Calculated properties

Formula, Space group, Theory, ΔH_mix relative to CaPb2Te3 (Immm) and CaSn2Te3 (Immm) [meV atom⁻¹]
CaSnPbTe3, Imm2, PET-OMAD-S (machine-learned potential), 0.756